Compound & Space group & Case & Theory & Remark & Result \\
\hline
CuInZrS$_3$ & Cmcm, #63 & - & r²SCAN with spin–orbit coupling & The undoped crystal's own electrons and holes change the coefficient by 10 μV/K or more up to 10¹⁸ per cm³ at 600 K and up to 10¹⁹ at 900 K, and the second set's often at heavier doping and lower temperature too. Those values hang on the gap, and on giving electrons and holes the same relaxation time. r2SCAN usually makes a gap too narrow. HSE06 gives these bands a gap of 1.14 eV & undoped Seebeck coefficient (a, 600 K) -489 μV/K; undoped Seebeck coefficient (a, 900 K) -338 μV/K; undoped Seebeck coefficient (b, 600 K) 626 μV/K; undoped Seebeck coefficient (b, 900 K) 436 μV/K; undoped Seebeck coefficient (c, 600 K) 533 μV/K; undoped Seebeck coefficient (c, 900 K) 411 μV/K \\
Ba$_4$TiRu$_3$O$_{12}$ & R$\bar{3}$m, #166 & at p = 5 GPa & DFT (r2SCAN) & - & magnetic moment 0.20 μB per atom \\
Cr$_2$Pd$_6$Au & Fmmm, #69 & - & DFT (r2SCAN) & - & bulk modulus 164 GPa \\
Co$_2$ZnSn & Fm$\bar{3}$m, #225 & - & DFT (r2SCAN) & - & mean Bader charge (Co) -0.27 e; mean Bader charge (Zn) 0.26 e; mean Bader charge (Sn) 0.29 e \\